* Ca4Zn4AsP3H4 (Cm): DFT (PBEsol) unit cell volume (Z = 2) 526.4 Å³
* Ti₂MoRuN₂ (titanium molybdenum ruthenium nitride) (Imm2): DFT (PBEsol) (remark: doubtful: it relaxed to a cell whose proportions differ from the given one's by over 8%) unit cell volume 139.4 Å³, number of atoms in the cell 12
* VTaCN (P6₃mc): DFT (PBEsol) unit cell volume (8 atoms) 79.22 Å³
* AlInN2 (P4/mmm): DFT (PBEsol) unit cell volume 42.90 Å³, number of formula units Z 1